Simulation summary

formula & symmetry & functional & remark & result & experiment \\
\hline
Li2Ta3N5 & C2/m & DFT-r2SCAN & - & density 10.49 g/cm³; energy above competing phases 22 meV/atom; cohesive energy 6.39 eV/atom; states at Fermi level 0.15 per eV per atom & - \\
Ni$_{3}$As$_{2}$Se & P6$_{3}$/mmc, hexagonal & DFT-r2SCAN & - & density 7.74 g/cm³; energy above competing phases 47 meV/atom; cohesive energy 3.98 eV/atom; states at Fermi level 0.68 per eV per atom & - \\
Ga2AlB2N5 & Cm & DFT-r2SCAN & - & density 4.857 g/cm³; mean distance to the nearest neighbour 1.681 Å; lattice constant a 15.37 Å; lattice constant b 2.925 Å; lattice constant c 4.070 Å; β of the conventional cell 105.3 ° & - \\
amorphous aluminum silicon oxynitride (Si/(Al+Si) = 0.44, N/(N+O) = 0.36) & - & r²SCAN+rVV10 & a learned potential made the glass & density 2.971 g/cm³; Young's modulus 171.125 GPa; mean coordination of the cations 4.212; mean bond length 1.775 Å; formation energy -2.348 eV/atom & - \\
BeB2C2 & P-3m1 & DFT-r2SCAN & - & density 2.30 g/cm³; energy above competing phases 202 meV/atom; cohesive energy 6.24 eV/atom & - \\
CdGaSbS & I2$_{1}$2$_{1}$2$_{1}$, orthorhombic & DFT-r2SCAN & - & density 5.14 g/cm³; cohesive energy 2.77 eV/atom & - \\
ZrNb$_{2}$WO$_{4}$(AsO$_{4}$)$_{4}$ & P4, tetragonal & DFT-r2SCAN & - & density 5.05 g/cm³; energy above competing phases 46 meV/atom; cohesive energy 5.46 eV/atom & - \\
Ba$_{2}$CdTaO$_{6}$ & Fm$\bar{3}$m, cubic & r²SCAN+D3 & - & density 7.57 g/cm³; energy above competing phases 80 meV/atom; states at Fermi level 0.43 per eV per atom & - \\
AlSbO$_{3}$S & P$\bar{1}$, triclinic & r²SCAN+rVV10 & - & density 3.92 g/cm³; energy above competing phases 46 meV/atom; cohesive energy 5.03 eV/atom & - \\
TiTc2Al & Fm-3m & DFT-r2SCAN & - & density 7.83 g/cm³; energy above competing phases 113 meV/atom; cohesive energy 5.61 eV/atom; states at Fermi level 1.19 per eV per atom & - \\
GeAl$_{2}$O$_{4}$ & Ama2, orthorhombic & DFT-r2SCAN & - & density 3.289 g/cm³; mean distance to the nearest neighbour 1.767 Å; lattice constant a 8.102 Å; lattice constant b 9.572 Å; lattice constant c 4.963 Å; mean distance from Al to its 4 nearest neighbours 1.763 Å & - \\
SrPd$_{2}$SnBi & P4/nmm, tetragonal & DFT-r2SCAN & - & density 8.61 g/cm³ & - \\
Sr7Sb2O12 & R32 & DFT-r2SCAN & - & density 5.31 g/cm³; energy above competing phases 2 meV/atom; cohesive energy 5.15 eV/atom & - \\
amorphous silicon zirconium oxynitride (Zr/(Si+Zr) = 0.05, N/(N+O) = 0.07) & - & r²SCAN+rVV10 & a learned potential made the glass & density 2.474 g/cm³; Young's modulus 83.3 GPa; mean coordination of the cations 4.05; mean bond length 1.654 Å; formation energy -2.84 eV/atom & - \\
Cs$_{2}$RuO$_{4}$ & Pnma, orthorhombic & DFT-r2SCAN & - & density 4.51 g/cm³; energy above competing phases -60 meV/atom; cohesive energy 4.22 eV/atom & - \\
Sc$_{6}$CoRu$_{3}$Ni$_{2}$ & I4mm, tetragonal & DFT-r2SCAN & - & density 6.538 g/cm³; mean distance to the nearest neighbour 2.720 Å; lattice constant a 4.502 Å; lattice constant c 18.78 Å; mean distance from Ru to its 14 nearest neighbours 2.926 Å; mean distance from Co to its 14 nearest neighbours 2.921 Å & - \\
Ca$_{6}$FeN$_{5}$ & Pbcm, orthorhombic & DFT-r2SCAN & - & density 2.99 g/cm³; energy above competing phases -14 meV/atom; cohesive energy 4.38 eV/atom & - \\
SrYIn & Pnma, orthorhombic & DFT-r2SCAN & - & density 4.69 g/cm³; energy above competing phases 27 meV/atom; cohesive energy 3.23 eV/atom & - \\
WMoPt$_{2}$ & I4/mmm, tetragonal & DFT-r2SCAN & - & density 18.29 g/cm³; mean distance to the nearest neighbour 2.714 Å; lattice constant a 3.838 Å; lattice constant c 8.263 Å; shortest distance from W to another atom 2.714 Å & - \\
SrSc$_{2}$Se$_{4}$ & Fd$\bar{3}$m, cubic & DFT-r2SCAN & - & density 4.044 g/cm³; mean distance to the nearest neighbour 2.769 Å; lattice constant a 11.75 Å; mean distance from the Sc site to its 6 nearest neighbours 2.748 Å & - \\
amorphous Si52Ca29P11B8 oxide & - & r²SCAN+rVV10 & a learned potential made the glass & density 2.569 g/cm³; Young's modulus 57.095 GPa; mean coordination of the cations 4.466; mean bond length 1.887 Å; formation energy -3.002 eV/atom & - \\
VWP$_{4}$ & Cm, monoclinic & DFT-r2SCAN & - & density 6.97 g/cm³; energy above competing phases 9 meV/atom; cohesive energy 4.90 eV/atom; states at Fermi level 0.31 per eV per atom & - \\
amorphous Si19Te81 & - & r²SCAN+rVV10 & a learned potential made the glass & density 4.99 g/cm³ & - \\
TaNi5 & P-62m & DFT-r2SCAN & - & density 11.40 g/cm³; mean distance to the nearest neighbour 2.490 Å; lattice constant a 4.435 Å; lattice constant c 4.058 Å; mean distance from the Ni site to its 12 nearest neighbours 2.531 Å & - \\
BeSi$_{30}$N$_{40}$ & Pm, monoclinic & DFT-r2SCAN & - & density 3.21 g/cm³; energy above competing phases 55 meV/atom; cohesive energy 5.95 eV/atom & - \\
MgHg$_{2}$CdSe$_{4}$ & I$\bar{4}$2m, tetragonal & r²SCAN+rVV10 & - & density 6.32 g/cm³; energy above competing phases 28 meV/atom; cohesive energy 2.58 eV/atom & - \\
TaVO$_{5}$ & Pnma, orthorhombic & DFT-r2SCAN & - & density 4.50 g/cm³; energy above competing phases -44 meV/atom; cohesive energy 6.64 eV/atom & - \\
Tl$_{4}$SnS$_{3}$ & Cc, monoclinic & r²SCAN+rVV10 & - & density 7.73 g/cm³; cohesive energy 3.20 eV/atom & Tl4SnS3 (P4/ncc): density = 7.85 g/cm³ (directly measured density) \\
LaFe$_{2}$Al & Pmma, orthorhombic & DFT-r2SCAN & - & density 6.02 g/cm³ & - \\
KMg4Al9Si9O36 & P1 & DFT-r2SCAN & - & density 2.57 g/cm³; energy above competing phases 24 meV/atom; cohesive energy 6.24 eV/atom & - \\
WNiRu & P21/m & DFT-r2SCAN & - & density 14.38 g/cm³; energy above competing phases 33 meV/atom; cohesive energy 6.33 eV/atom; states at Fermi level 0.58 per eV per atom & - \\
DyAl$_{2}$C$_{2}$ & P$\bar{3}$m1, trigonal & DFT-r2SCAN & - & density 6.27 g/cm³; energy above competing phases 30 meV/atom; states at Fermi level 0.18 per eV per atom & - \\